Simulation summary

Crystal & Space group & Functional & Result \\
\hline
Ag2 Ga1 Lu1 S4 & I$\bar{4}$, #82 & r2SCAN meta-GGA & cell volume V 378.0 Å³; number of atoms in the cell 16 \\
F4 Pb1 Rb2 & I4/mmm, #139 & r²SCAN+rVV10 & unit cell volume (14 atoms) 317.4 Å³ \\
TiTaNbCo9 & Amm2 & DFT (PBE) & unit-cell volume 284.9 Å³; number of formula units Z 2; volume per atom 11.87 Å³ \\
C1 N2 Ti2 W1 & Imm2, #44 & DFT (PBE) & unit-cell volume 120.6 Å³; number of atoms in the cell 12 \\